r2SCAN with HSE06 band edges predicts that a magnesium-on-barium antisite defect in monoclinic Ba1 Mg3 N4 Ti1 (space group Cm) has a photoluminescence linewidth at 300 K for recombination of a valence-band hole with the defect in charge state -1 of 0.51 eV.
DFT (r2SCAN) predicts that trigonal Pt1 Te2 (space group P-3m1) (under biaxial strain of -1.6% in the (0001) plane) (remark: without LO-TO splitting) has a maximum zone-center phonon frequency (no LO-TO splitting) of 175 1/cm.
PET-OMat-S (machine-learned potential) predicts that tetragonal Cu3 Ru1 Y4 (space group P4/mmm) has a min. optical phonon freq. at Γ (imag. as negative) of 53.13 1/cm.
hybrid DFT (HSE06) gives monoclinic C3H6BiI2NS2 (space group C2/c) a theoretical band gap of 3.38 eV.
DFT (r2SCAN) predicts that TaNb2Rh (space group Ama2) has a partial DOS of Ta 5d states at EF per eV and Ta atom of 0.39, a partial DOS of Nb 4d states at EF per eV and Nb atom of 0.51 and a partial DOS of Rh 4d states at EF per eV and Rh atom of 0.35.
GW (G₀W₀@r2SCAN) predicts that tetragonal Cl2 Co1 O2 Sr2 (space group I4/mmm) has a theoretical band gap of 3.24 eV.
BLYP gives monoclinic Ge2 Ru1 (space group C2/m) (-1% uniaxial strain parallel to [100]) a volume of 17.1 Å3/atom.
DFT (r2SCAN) gives Mg2GeSiO6 (space group Cc) a volume of 10.5 Å3/atom.
DFT (r2SCAN) gives hexagonal Hf2 N3 Na1 (space group P6_3/mmc) a theoretical band gap of 2.21 eV.
DFT (r2SCAN) predicts that tetragonal Cu1 Ga4 La5 (space group P4/mmm) has a La–Cu nearest-neighbor distance of 3.20 Å and a La–Ga nearest-neighbor distance of 3.22 Å.
DFT (r2SCAN) gives Tb2Au2In (space group P4/mbm) an average atomic basin volume of terbium from Bader analysis of 17.2 Å^3, an average atomic basin volume of gold from Bader analysis of 27.4 Å^3 and an average atomic basin volume of indium from Bader analysis of 27.9 Å^3.
hybrid DFT (HSE06) gives the (0001) surface of Ru (space group R-3m) (17.1 Å film) (remark: doubtful: it includes the strain energy of another functional's geometry) an E_surf of 2.80 J m-2.
DFT (r2SCAN) predicts that the (110) tetragonal H5 Mn1 Rb3 surface (space group I4/mcm) (terminated by half a layer of Rb2H2 over Rb) has a vertical relaxation of surface rubidium (negative towards the centre of the slab) of -0.29 Å and a vertical relaxation of surface hydrogen (negative towards the centre of the slab) of 0.06 Å.
DFT (r2SCAN) gives LaPd5 (space group Cmmm) a La 5d orbital occupancy per atom of 2.1, a barycentre of the filled part of the La 5d band referenced to the Fermi energy of -2.86 eV, a La 4f orbital occupancy per atom of 0.3, a barycentre of the filled part of the La 4f band referenced to the Fermi energy of -2.12 eV, a Pd 4d orbital occupancy per atom of 9.3 and a barycentre of the filled part of the Pd 4d band referenced to the Fermi energy of -2.35 eV.
r2SCAN+U gives triclinic Fe3 O24 P6 Sn1 V2 (space group P1) a theoretical VBM-to-CBM gap of the insulating spin channel of 3.01 eV.
DFT (r2SCAN) gives PdPtGe2 (space group P21/m) a bulk modulus B of 145 GPa.